First-principles data

- MgSe₂ (R3̄m, No. 166): r2SCAN lowest optical phonon at the zone centre (negative if imaginary) 93.23 cm⁻¹
- Ni2PdF8 (C2/m), at 300 K: r²SCAN+U cubic forces at classical thermal displacements percent of harmonic 17, four phonon percent of heat carrying phonons scattering 16, tunnelling percent of conductivity 6
- Cu2Mg(PO4)2 (P1): r²SCAN+U shear modulus 51 GPa, Young's modulus 130 GPa
- ScHf₅ (Cm, No. 8): r2SCAN volume 22.5 Å³/atom
- Cs3LaPu2S6 (C2/m): r²SCAN+rVV10 energy above hull 3 meV/atom, cohesive energy 4.73 eV/atom, density 5.46 g/cm³, formation energy with spin-orbit coupling -2.020 eV/atom
- Ta₃B₂ (P4/mbm, No. 127), Zn_Ta (6-fold site), 1 of 18 replaced: r²SCAN+rVV10 density of states within about 0.4 eV of the Fermi level 0.306 states/eV per atom
- Y₅In₂As (I4/mcm, No. 140): r2SCAN mean Bader charge (Y) 1.31 e, mean Bader charge (In) -2.13 e, mean Bader charge (As) -2.02 e
- RbP₇ (Pbcm, No. 57): r²SCAN+rVV10 shifted to the HSE06 gap refractive index at 589 nm (along a) 2.78, refractive index at 589 nm (along b) 2.85, refractive index at 589 nm (along c) 3.08
- ordered W₀.₅Mo₀.₅C (Imm2, No. 44): r2SCAN colour CIELAB (L*) 75, colour CIELAB (a*) 2, colour CIELAB (b*) -1, colour CIELAB (C*) 2
- ordered CdGe₀.₅Si₀.₅P₂ (I4̄, No. 82), Si_Ge, in the growth environment that most promotes this defect: r²SCAN with HSE06 band edges formation energy with Fermi level at valence band top (charge +2) 0.73 eV, formation energy with Fermi level at valence band top (charge 0) 0.01 eV
- tetragonal GeO₂, V_O-Ga_Ge: PBE0 binding energy (positive if they attract) (Ga_Ge(-1) + v_O(+2) → Ga_Ge–v_O(+1)) 1.08 eV, binding energy (positive if they attract) (Ga_Ge(-1) + v_O(0) → Ga_Ge–v_O(-1)) 0.35 eV
- Ra₃CoO₅ (I4/mcm, No. 140): r²SCAN+U shifted to the HSE06 gap calculated onset above band gap 0.26 eV, onset of direct absorption at 10 per μm 3.19 eV, direct absorption at 589 nm 0.22 per μm, efficiency of an ideal solar cell 0.5 μm thick by direct absorption 15.6 %